Calculated properties

1. chalcopyrite MgGeAs₂: derived from AMSET without the carriers' screening of phonons (r2SCAN's bands fitted to HSE06's, with spin-orbit coupling), and from the phonons' Boltzmann equation (r2SCAN) figure of merit zT at 600 K and optimal hole doping, with κl scaled from its 300 K value 0.161
2. amorphous Si66Mg34 oxynitride with 8% N: a learned potential density (d) 2.527 g/cc, atom density 75.854 atoms/nm³, mean cationic coordination number 4.234
3. K2EuGeSe5 (space group P21/c): r2SCAN+rVV10 shifted to the HSE06 gap refractive index (589 nm, 27° from c) 2.21, refractive index along the b axis at 589 nm 2.26, n(589 nm) at 27° from the a axis 2.75
4. FeRhF₆ (space group R-3): r2SCAN+U stiffness coefficient c11 80.7 GPa, stiffness coefficient c12 -2.2 GPa, stiffness coefficient c13 39.8 GPa, stiffness coefficient c33 110 GPa, stiffness coefficient c44 62.9 GPa, stiffness coefficient c14 -29.5 GPa
5. TiAs (space group P-6m2): HSE12s (remark: without LO-TO splitting) highest-frequency Γ mode without LO–TO splitting 259 cm⁻¹
6. In₄AlGaP₄Sb₂ (space group P1): r2SCAN meta-GGA CBM effective mass 0.08 m0
7. a-Hf₀.₉₅Al₀.₀₅O₁.₉₇₅: r2SCAN+rVV10 (remark: a learned potential made the glass) harmonic cV at 500 K 0.326 J/(g K), harmonic cV at 600 K 0.337 J/(g K)
8. RhSi on c-BN(110): r2SCAN meta-GGA interfacial energy 3.61 J/m²
9. monoclinic AlNbO₄ (space group C2/m), substitutional vanadium on the Nb site: r2SCAN with HSE06 band edges zero-phonon energy for hole capture at a centre of charge -1 3.59 eV, reorganization energy for hole capture by the q = -1 defect 0.94 eV, mean phonon energy ħω for hole capture at q = -1 84 meV, lower bound to the Huang-Rhys S factor for hole capture at a centre in charge state -1 11.1, PL peak position for radiative hole capture by the -1 charge state 2.65 eV
10. tetragonal TlInTe₂: r2SCAN+rVV10 E_above_hull 0.0 meV per atom, cohesive energy 2.98 eV atom⁻¹, crystal density 7.27 g/cc, formation enthalpy with spin-orbit coupling -0.437 eV atom⁻¹
11. Rb₂HfCl₄Br₂ (space group I4/m): TM volume per atom 29.4 Å3/atom
12. Cu₂ZnGeTe₂S₂ (space group Pmn2₁): HSEsol magnetization M 0.00 μB/atom